Simulation summary

## Os1 Sb1 Te1 (P21/c, no. 14)
DFT (r2SCAN) results
cell volume (Z = 4): 269.8 Å³
volume per atom: 22.48 Å³

## Cr1 Ge1 O5 Y1 (Pbam, no. 55)
r²SCAN+U results
unit-cell volume (Z = 4): 353.0 Å³